Computed values

We ran r2SCAN+rVV10 on Cu4Se3S (space group P3m1, #156) and found that its unit cell volume is 151.0 Å³ and its number of atoms in the cell is 8.
When Sr2Ni3CuGe4 (space group P-4m2, #115) is calculated with r²SCAN, the unit cell volume is 174.8 Å³ and the number of atoms in the cell is 10.
We ran HSE on CoNi3Al2 (space group P2/m, #10) (remark: doubtful) and found that its unit cell volume is 70.32 Å³, its number of atoms in the cell is 6 and its volume per atom is 11.72 Å³.
We ran r²SCAN on ZrOsTe (space group F-43m, #216) and found that its volume of the unit cell is 253.2 Å³ and its number of atoms in the cell is 12.
We ran GGA-PBE on MgAl (space group R-3m) and found that its unit cell volume (hexagonal axes) is 117.1 Å³ and its number of atoms in the cell is 6.
When AlSbP2Br2 (space group P2/m, #10) is calculated with GGA-PBEsol, the unit cell volume is 139.9 Å³, the number of atoms in the cell is 6 and the volume per atom is 23.32 Å³.
When PtAuAg2 (space group R3m) is calculated with EAM (force field), the unit cell volume (hexagonal axes, 12 atoms) is 195.2 Å³.
We ran SevenNet-0 (machine-learned potential) on MgTi5N6 (space group C2/m, #12) and found that its unit cell volume (24 atoms) is 232.9 Å³.
When Ti2Pt2S6TeSe (space group P1) is calculated with MACE-MPA-0+D3(BJ) (machine-learned potential), the volume of the unit cell is 237.0 Å³, the number of formula units Z is 1 and the volume per atom is 19.75 Å³.
We ran HSE on ZnSiP2 (space group Pca21, #29) and found that its volume of the conventional unit cell is 611.2 Å³, its number of formula units Z is 8 and its volume per atom is 19.10 Å³.
We ran HSE06+D3 on Au4Sb4P8IF47 (space group P1, #1) and found that its cell volume is 1078 Å³, its number of atoms in the cell is 64 and its volume per atom is 16.85 Å³.
When CaRhSn3 (space group I4mm, #107) is calculated with r²SCAN, the conventional cell volume (10 atoms) is 249.4 Å³.
When Ba5Mg4Ga4 (space group I4/m, #87) is calculated with r²SCAN, the volume of the unit cell (26 atoms) is 828.4 Å³.
When CdTiO2S (space group P4/mmm, #123) is calculated with RPBE, the volume of the unit cell is 76.56 Å³ and the number of atoms in the cell is 5.
When SnPTe3 (space group P21/c, #14) is calculated with GGA-PBE, the unit cell volume is 648.9 Å³ and the number of atoms in the cell is 20.
We ran r²SCAN on NaV2O5 (space group C2/m, #12) and found that its unit cell volume is 410.6 Å³ and its number of atoms in the cell is 32.
We ran r²SCAN on Cu7Sn3 (space group C2/m, #12) and found that its cell volume (Z = 2) is 297.4 Å³.
When SnGeSe2 (space group Pmn21, #31) is calculated with LDA, the unit-cell volume is 186.2 Å³ and the number of formula units Z is 2.
When MgMoO4 (space group Cmcm, #63) is calculated with SCAN, the conventional cell volume (24 atoms) is 307.7 Å³ and the volume per atom is 12.82 Å³.
When MgO (space group F-43m, #216) is calculated with LDA, the conventional cell volume is 92.60 Å³ and the number of formula units Z is 4.
We ran r2SCAN+rVV10 on MgCdSe2 (space group R3m, #160) and found that its unit cell volume (hexagonal axes) is 326.4 Å³ and its number of formula units Z is 3.
We ran r²SCAN on spinel Ni3O4 and found that its unit cell volume is 533.7 Å³ and its number of atoms in the cell is 56.
When Li4NpO5 (space group I4/m, #87) is calculated with HSE, the unit cell volume is 194.8 Å³, the number of atoms in the cell is 20 and the volume per atom is 9.740 Å³.
When SnPb (space group Fm-3m, #225) is calculated with PET-OMat-S (machine-learned potential), the unit cell volume (Z = 4) is 253.5 Å³.
When Mg3Sc6Hf2Ti (space group Cmmm, #65) is calculated with HISS+SOC, the unit-cell volume (24 atoms) is 557.9 Å³.
We ran r²SCAN on TlI-type AgCl and found that its unit cell volume (Z = 4) is 163.0 Å³.
When RuW2AlN4 (space group P3m1, #156) is calculated with r2SCAN+SOC, the unit cell volume is 90.91 Å³ and the number of formula units Z is 1.
We ran r2SCAN+U on Co3Al3Cr2O12 (space group R3, #146) and found that its unit cell volume (hexagonal axes) is 529.8 Å³ and its number of atoms in the cell is 60.
We ran LDA on Sc3AlN4 (space group Cmmm, #65) and found that its unit cell volume is 163.6 Å³ and its number of formula units Z is 2.
We ran GGA-PBEsol on In6AlP4As3 (space group R3m, #160) and found that its volume of the conventional unit cell (hexagonal axes) is 1084 Å³, its number of formula units Z is 3 and its volume per atom is 25.81 Å³.
We ran r²SCAN on Cs2AuF6 (space group C2/m, #12) and found that its volume of the conventional unit cell is 344.9 Å³ and its number of atoms in the cell is 18.
We ran PET-OMat-S (machine-learned potential) on NaHgPS4 (space group I-4, #82) and found that its cell volume V is 391.0 Å³ and its number of formula units Z is 2.